Calculated properties

trigonal In2Pb7 (P-31m, #162)
functional: vdW-DF-cx
remark: doubtful
density of states within about 0.2 eV of the Fermi energy: 0.426 states/eV per atom